First-principles data

Calculations on rhombohedral sodium azide (at a pressure of 2.5 GPa) with r2SCAN meta-GGA yield an orientationally averaged effective hole mass (harmonic average) of 1.973 m0.
Calculations on CaC2 [Immm] with r2SCAN meta-GGA yield a crystallographic density D_x of 2.17 g/cm³ and an energy of cohesion of 5.91 eV per atom. Experimentally, CaC2 (tetragonal, I4/mmm) has a density of 2.2 g/cm³.
Calculations on Li5BiO4 [C2] with r2SCAN meta-GGA yield an enthalpy of formation of -1.77 eV per atom.
With r2SCAN meta-GGA, we obtain for KHfF5 [P-1, #2] a crystallographic density D_x of 4.76 g/cm³, a signed distance to the hull of all other phases (positive above) of 13 meV/atom and an energy of cohesion of 5.51 eV per atom.
Calculations on CaNi2Zn2 [I4/mmm, #139] with GGA-PBEsol yield an atomic volume of 15.9 Å3/atom.
With GGA-PBEsol, we obtain for alpha-Sn [Fd-3m] (-3% biaxial strain in the (001) plane) a bulk modulus B_0 of 49 GPa. Experimentally, unstrained Sn (Fd-3m) has a bulk modulus of 42.5 GPa (semiconducting form).
With r2SCAN meta-GGA, we obtain for RhCuAl2 [Fm-3m] an enthalpy of formation of -0.67 eV per atom.
With HSE06 hybrid DFT, we obtain for Sc9Al9S2N16 [P3] (close pair) a calculated largest gap near E_F of 2.043 eV and a calculated electronic gap between occupied and empty levels of 1.157 eV.